Calculated properties

Q: What does DFT-HSE06 give for LaRh2GeBi (space group P4/nmm)?
A: The calculated band gap is 0.00 eV.

Task: estimate the DFT (LDA) result for Pb5Si2C (space group P3m1).
Answer: formation energy per atom 0.58 eV per atom

Q: What does r2SCAN+rVV10 give for AgCuCdSiTe4 (space group I-4)?
A: The formation energy per atom is -0.19 eV per atom.

Q: What does r2SCAN + spin-orbit coupling give for negative charge carriers (e⁻) in Sr3In(BO3)3 (space group R-3)?
A: The thermopower at 300 K for a doping level of 1e+18 cm⁻³ is -428 μV K⁻¹, the thermopower at 300 K for a doping level of 1e+19 cm⁻³ is -235 μV K⁻¹, the thermopower at 300 K for a doping level of 1e+20 cm⁻³ is -81 μV K⁻¹ and the thermopower at 300 K for a doping level of 1e+21 cm⁻³ is -17 μV K⁻¹.